Computed values

Hf$_{6}$Sn$_{2}$B (space group P$\bar{6}$2m) by r2SCAN meta-GGA → E$_{f}$ -0.5 eV/atom
K2PdTe2 (space group Cmc21) by revTPSS (remark: doubtful: it includes the strain energy of another functional's geometry) → E$_{f}$ -0.8 eV/atom
La$_{3}$YIn$_{4}$ (space group P4/mmm) by r2SCAN meta-GGA → E$_{f}$ -0.6 eV/atom
AgAuO3 (space group C2) by r2SCAN+rVV10 → E$_{f}$ -0.1 eV/atom